compound, space group, theory, result
HoCd3, Cmcm, DFT (r2SCAN), Ho 5d PDOS at EF (states/eV/Ho atom) 1.01; Cd 4d PDOS at EF (states/eV/Cd atom) 0.010
tetragonal PoSe5Tl4, #87, r2SCAN+rVV10, Tl 6s PDOS at EF (states/eV/Tl atom) 0.33; Tl 6p PDOS at EF (states/eV/Tl atom) 0.11; Po 6p PDOS at EF (states/eV/Po atom) 0.28; Se 4p PDOS at EF (states/eV/Se atom) 0.53
orthorhombic MgPdZn, #74, DFT (r2SCAN), Pd 4d PDOS at EF (states/eV/Pd atom) 0.15; Zn 3d PDOS at EF (states/eV/Zn atom) 0.008
hexagonal Pt5Sc4, #193, DFT (r2SCAN), Sc 3d PDOS at EF (states/eV/Sc atom) 0.52; Pt 5d PDOS at EF (states/eV/Pt atom) 0.14
monoclinic Ca2GaSn2, #12, DFT (r2SCAN), Ca 3d PDOS at EF (states/eV/Ca atom) 0.30; Ga 4s PDOS at EF (states/eV/Ga atom) 0.095; Ga 4p PDOS at EF (states/eV/Ga atom) 0.21; Sn 5s PDOS at EF (states/eV/Sn atom) 0.041; Sn 5p PDOS at EF (states/eV/Sn atom) 0.32
hexagonal Ba3Ga4Zn2, #187, DFT (r2SCAN), Ba 5d PDOS at EF (states/eV/Ba atom) 0.49; Zn 3d PDOS at EF (states/eV/Zn atom) 0.009; Ga 4s PDOS at EF (states/eV/Ga atom) 0.013; Ga 4p PDOS at EF (states/eV/Ga atom) 0.44
cubic Ir7Mn, #225, DFT (r2SCAN), Mn 3d PDOS at EF (states/eV/Mn atom) 0.50; Ir 5d PDOS at EF (states/eV/Ir atom) 0.71
orthorhombic Ge2In2Y5, #64, DFT (r2SCAN), Y 4d PDOS at EF (states/eV/Y atom) 0.75; In 5s PDOS at EF (states/eV/In atom) 0.040; In 5p PDOS at EF (states/eV/In atom) 0.78; Ge 4s PDOS at EF (states/eV/Ge atom) 0.013; Ge 4p PDOS at EF (states/eV/Ge atom) 0.14
orthorhombic FeIn3Sc12, #65, DFT (r2SCAN), Sc 3d PDOS at EF (states/eV/Sc atom) 0.71; Fe 3d PDOS at EF (states/eV/Fe atom) 0.59; In 5s PDOS at EF (states/eV/In atom) 0.007; In 5p PDOS at EF (states/eV/In atom) 0.20
tetragonal BiIr4Sn3Sr2, #115, DFT (r2SCAN), Sr 4d PDOS at EF (states/eV/Sr atom) 0.41; Ir 5d PDOS at EF (states/eV/Ir atom) 0.49; Sn 5s PDOS at EF (states/eV/Sn atom) 0.050; Sn 5p PDOS at EF (states/eV/Sn atom) 0.33; Bi 6s PDOS at EF (states/eV/Bi atom) 0.049; Bi 6p PDOS at EF (states/eV/Bi atom) 0.49
La2MnNiSi4, Amm2, DFT (r2SCAN), La 5d PDOS at EF (states/eV/La atom) 0.38; La 4f PDOS at EF (states/eV/La atom) 0.082; Mn 3d PDOS at EF (states/eV/Mn atom) 0.78; Ni 3d PDOS at EF (states/eV/Ni atom) 0.49; Si 3p PDOS at EF (states/eV/Si atom) 0.19
tetragonal Cu4TaZn5, #123, DFT (r2SCAN), Ta 5d PDOS at EF (states/eV/Ta atom) 0.69; Cu 3d PDOS at EF (states/eV/Cu atom) 0.067; Zn 3d PDOS at EF (states/eV/Zn atom) 0.009
orthorhombic Au3Pd7Sc2, #69, DFT (r2SCAN), Sc 3d PDOS at EF (states/eV/Sc atom) 0.32; Pd 4d PDOS at EF (states/eV/Pd atom) 0.18; Au 5d PDOS at EF (states/eV/Au atom) 0.11
SrPd2Al3, Cmcm, DFT (r2SCAN), Sr 4d PDOS at EF (states/eV/Sr atom) 0.53; Pd 4d PDOS at EF (states/eV/Pd atom) 0.21; Al 3p PDOS at EF (states/eV/Al atom) 0.42
orthorhombic Pt2Y6Zn, #71, DFT (r2SCAN), Y 4d PDOS at EF (states/eV/Y atom) 1.04; Pt 5d PDOS at EF (states/eV/Pt atom) 0.13; Zn 3d PDOS at EF (states/eV/Zn atom) 0.013
tetragonal SiV7, #139, DFT (r2SCAN), V 3d PDOS at EF (states/eV/V atom) 1.32
MgHf2FeIr2Al2, P-4m2, DFT (r2SCAN), Hf 5d PDOS at EF (states/eV/Hf atom) 0.31; Fe 3d PDOS at EF (states/eV/Fe atom) 1.60; Ir 5d PDOS at EF (states/eV/Ir atom) 0.28; Al 3p PDOS at EF (states/eV/Al atom) 0.20
hexagonal Bi3SiZr5, #193, DFT (r2SCAN), Zr 4d PDOS at EF (states/eV/Zr atom) 0.67; Si 3p PDOS at EF (states/eV/Si atom) 0.10; Bi 6s PDOS at EF (states/eV/Bi atom) 0.023; Bi 6p PDOS at EF (states/eV/Bi atom) 0.093
cubic CoGaMgNi, #216, DFT (r2SCAN), Co 3d PDOS at EF (states/eV/Co atom) 0.40; Ni 3d PDOS at EF (states/eV/Ni atom) 0.29; Ga 4s PDOS at EF (states/eV/Ga atom) 0.028; Ga 4p PDOS at EF (states/eV/Ga atom) 0.26
tetragonal CaCu2P2, #129, DFT (r2SCAN), Ca 3d PDOS at EF (states/eV/Ca atom) 0.14; Cu 3d PDOS at EF (states/eV/Cu atom) 0.19; P 3p PDOS at EF (states/eV/P atom) 0.44
orthorhombic NiPtV, #47, DFT (r2SCAN), V 3d PDOS at EF (states/eV/V atom) 1.12; Ni 3d PDOS at EF (states/eV/Ni atom) 0.65; Pt 5d PDOS at EF (states/eV/Pt atom) 0.26
cubic Ba3In4Ni4, #217, DFT (r2SCAN), Ba 5d PDOS at EF (states/eV/Ba atom) 0.47; Ni 3d PDOS at EF (states/eV/Ni atom) 0.66; In 5s PDOS at EF (states/eV/In atom) 0.045; In 5p PDOS at EF (states/eV/In atom) 0.60
orthorhombic NiPdY6, #26, DFT (r2SCAN), Y 4d PDOS at EF (states/eV/Y atom) 0.85; Ni 3d PDOS at EF (states/eV/Ni atom) 0.25; Pd 4d PDOS at EF (states/eV/Pd atom) 0.085
TaSe2, C2/m, r2SCAN+rVV10, Ta 5d PDOS at EF (states/eV/Ta atom) 0.83; Se 4p PDOS at EF (states/eV/Se atom) 0.17